{"formula": "Bi2ScS4Br", "sg": "C2/m, monoclinic", "xc": "r2SCAN+rVV10", "lattice contribution to the thermal conductivity along a at room temperature (Boltzmann transport, r2SCAN functional) [W/mK]": 1.43, "lattice thermal cond. κ_latt ∥ b (T = 300 K, r2SCAN, Boltzmann eq.) [W/mK]": 3.22, "κ_L,c(300 K) from DFT (r2SCAN) + phonon BTE [W/mK]": 0.78, "κ-weighted median phonon MFP (r2SCAN, BTE, 300 K) [nm]": 8.1, "average LTC at room temperature excluding isotope scattering, from r2SCAN Boltzmann transport calculations [W/mK]": 1.88, "4ph scattering rate Γ_4ph normalised by the total rate for heat-carrying modes at room temperature (BTE with r2SCAN force constants) [%]": 12.7}
{"formula": "LaTaO4", "sg": "P2/c, monoclinic", "xc": "r2SCAN", "calculated minimum direct band gap with spin-orbit coupling [eV]": 4.66}